Calculated properties

Tb4N2Se3 (space group C2/m) was studied in HSE (remark: 4f levels left out), where its calculated smallest valence-to-conduction band separation at the same k-point equals 2.23 eV.